- PtAl4Si [#166]: PET-OMAD-S (machine-learned potential) elastic stiffness coefficient c44 35.85 GPa, polycrystalline Poisson's ratio ν (Hill average) 0.316, vL (polycrystal) 5.421 km/s, isotropic aggregate VS 2.810 km/s, ΘD (elastic) 362.1 K
- WTiPd4 [#123]: PET-OMAD-S (machine-learned potential) minimum optical phonon frequency ω_min at the Γ point (imaginary modes negative) 66.23 cm-1